orthorhombic MgLi2SiS2Se2 (space group #42) by PBEsol → volume 21.5 Å3/atom
CoRu3 (space group P-3m1) by r²SCAN → volume 12.9 Å3/atom
Cd4S2SeTe (space group P3m1) by BEEF-vdW → volume 30.1 Å3/atom
orthorhombic platinum palladium boride (Pt2PdB) (space group #74) by HSE12s → volume 13.6 Å3/atom